Computed values

PBEsol+U run on Ba2CoWO6 [Fm-3m] (remark: on the crystal relaxed again in that) finished: optical permittivity ε_opt = 5.18
HSE06 hybrid DFT run on monoclinic ferrous pyrophosphate [P2₁/c, monoclinic] finished: optical permittivity ε_opt = 3.00, RI = 1.73, birefringence δ = 0.020, reflectivity below the band gap = 0.072, electronic dipole polarizability = 11.7 Å³ per formula unit
r2SCAN meta-GGA run on rhombohedral InHf₃F₁₅ [R3̄c, rhombohedral] finished: optical permittivity ε_opt = 2.55, ε_ion = 6.16, RI = 1.60, birefringence δ = 0.001, reflectivity below the band gap = 0.053, electronic dipole polarizability = 18.9 Å³ per formula unit
DFT (PBE) run on rutile TiO2 [P42/mnm] finished: optical permittivity ε_opt = 7.85 [experimental value: electronic permittivity 7.3 (rutile, square of refractive index)]
HSE06 hybrid DFT run on orthorhombic Sr₄CrRuO₈ [Cmmm, orthorhombic] finished: optical permittivity ε_opt = 5.10, RI = 2.26, birefringence δ = 0.235, reflectivity below the band gap = 0.149, electronic dipole polarizability = 25.9 Å³ per formula unit
HSE06 hybrid DFT run on tetragonal CaYON [P4/mmm, tetragonal] finished: optical permittivity ε_opt = 5.42, RI = 2.33, birefringence δ = 0.243, reflectivity below the band gap = 0.159, electronic dipole polarizability = 8.12 Å³ per formula unit
r2SCAN meta-GGA run on tetragonal dysprosium niobate [I4₁/a, tetragonal] finished: optical permittivity ε_opt = 4.45, wavenumber of the lowest optical phonon at the Γ point = 106 1/cm, maximum zone-center phonon frequency with LO-TO splitting = 828 1/cm
r2SCAN meta-GGA run on Ba4B11O20F [Cmc21] (remark: has imaginary modes) finished: optical permittivity ε_opt = 2.68, RI = 1.64, birefringence δ = 0.014, reflectivity below the band gap = 0.058, electronic dipole polarizability = 37.4 Å³ per formula unit, highest polar LO phonon frequency = 1453 1/cm
HSE06 hybrid DFT run on Ba3NiTa2O9 [P-3m1] finished: optical permittivity ε_opt = 4.32
HSE06 hybrid DFT run on orthorhombic CaYb₂O₄ [Pnma, orthorhombic] finished: optical permittivity ε_opt = 3.80, RI = 1.95, birefringence δ = 0.050, reflectivity below the band gap = 0.103, electronic dipole polarizability = 10.7 Å³ per formula unit
r2SCAN meta-GGA run on hexagonal AuRhO₂ [P6₃/mmc, hexagonal] finished: optical permittivity ε_opt = 12.0, ε_ion = 1.51, RI = 3.47, birefringence δ = 0.338, reflectivity below the band gap = 0.305, electronic dipole polarizability = 9.53 Å³ per formula unit
r2SCAN meta-GGA run on monoclinic SrSi₇N₁₀ [Pc, monoclinic] finished: optical permittivity ε_opt = 3.94, ε_ion = 11.3, RI = 1.98, birefringence δ = 0.018, reflectivity below the band gap = 0.109, electronic dipole polarizability = 25.1 Å³ per formula unit
r2SCAN meta-GGA run on Y4Zr3O12 [P1] finished: optical permittivity ε_opt = 4.26, ε_ion = 16.8, RI = 2.06, birefringence δ = 0.047, reflectivity below the band gap = 0.121, electronic dipole polarizability = 31.0 Å³ per formula unit
HSE06 hybrid DFT run on orthorhombic BaYAgS₃ [Cmcm, orthorhombic] finished: optical permittivity ε_opt = 5.56, RI = 2.36, birefringence δ = 0.123, reflectivity below the band gap = 0.163, electronic dipole polarizability = 21.1 Å³ per formula unit
HSE06 hybrid DFT run on triclinic GaPTeSe₃ [P1, triclinic] finished: optical permittivity ε_opt = 7.07, RI = 2.66, birefringence δ = 0.131, reflectivity below the band gap = 0.206, electronic dipole polarizability = 26.4 Å³ per formula unit
r2SCAN meta-GGA run on rocksalt-derived Mg₂NbN₃ [C2/m, monoclinic] (remark: has imaginary modes) finished: optical permittivity ε_opt = 8.35, RI = 2.89, birefringence δ = 0.454, reflectivity below the band gap = 0.236, electronic dipole polarizability = 10.6 Å³ per formula unit, highest polar LO phonon frequency = 716 1/cm
HSE06 hybrid DFT run on SrLaMnNbO6 [Pc] finished: optical permittivity ε_opt = 4.45, RI = 2.11, birefringence δ = 0.024, reflectivity below the band gap = 0.127, electronic dipole polarizability = 16.9 Å³ per formula unit
HSE06 hybrid DFT run on monoclinic AgSi₂BO₆ [C2/c, monoclinic] finished: optical permittivity ε_opt = 2.72, RI = 1.65, birefringence δ = 0.042, reflectivity below the band gap = 0.060, electronic dipole polarizability = 10.2 Å³ per formula unit
HSE06 hybrid DFT run on tetragonal Cd₄TeSeS₂ [I4̄2m, tetragonal] finished: optical permittivity ε_opt = 5.94, RI = 2.44, birefringence δ = 0.006, reflectivity below the band gap = 0.175, electronic dipole polarizability = 33.3 Å³ per formula unit
r2SCAN meta-GGA run on RbReO4 [I41/a] finished: optical permittivity ε_opt = 2.57, ε_ion = 2.27, RI = 1.60, birefringence δ = 0.026, reflectivity below the band gap = 0.054, electronic dipole polarizability = 9.23 Å³ per formula unit
r2SCAN meta-GGA run on pyrargyrite (silver thioantimonite) finished: optical permittivity ε_opt = 7.90, RI = 2.81, birefringence δ = 0.190, reflectivity below the band gap = 0.226, electronic dipole polarizability = 26.6 Å³ per formula unit, highest polar LO phonon frequency = 330 1/cm [experimental value: refractive index 3.1 (pyrargyrite, at 589 nm), size of the birefringence 0.2 (pyrargyrite, single crystal, at 589 nm)]
HSE06 hybrid DFT run on orthorhombic zirconium pyrophosphate [Pnnm, orthorhombic] finished: optical permittivity ε_opt = 2.56, RI = 1.60, birefringence δ = 0.024, reflectivity below the band gap = 0.053, electronic dipole polarizability = 12.8 Å³ per formula unit
HSE06 hybrid DFT run on orthorhombic rubidium tetrafluoroborate finished: optical permittivity ε_opt = 1.76, wavenumber of the lowest optical phonon at the Γ point = 31 1/cm, maximum zone-center phonon frequency with LO-TO splitting = 1188 1/cm
HSE06 hybrid DFT run on pyrite-type MgTe2 [Pa-3] finished: optical permittivity ε_opt = 8.44, RI = 2.91, birefringence δ = 0.000, reflectivity below the band gap = 0.238, electronic dipole polarizability = 14.9 Å³ per formula unit